Calculated properties

LaZn3As3 in Pnma, Zr on La's site, in the growth that favours it most
functional: r2SCAN with HSE06 band edges
remark: further charges may be stable
defect formation energy of the +1 charge state for EF at the valence band edge: 1.40 eV
defect formation energy of the 0 charge state for EF at the valence band edge: 1.81 eV

sodium lanthanum neptunium selenide Na3La2NpSe6 in C2/m, No. 12
functional: r2SCAN+rVV10 shifted to the HSE06 gap
theoretical onset energy in excess of the band gap Eg: 0.12 eV
photon energy hν at the 10 per micron onset of direct absorption: 2.79 eV
α_dir(589 nm): 0.00 per μm
ideal solar cell efficiency for a 0.5 μm thick absorber with direct absorption only: 16.1 %